Ta2NbGaN (Cmc21) by PBEsol+DMFT → largest lasting moment of a d shell in the paramagnet 0.063 μB, largest instantaneous moment of a d shell 1.698 μB, mass enhancement of the quasiparticles 1.039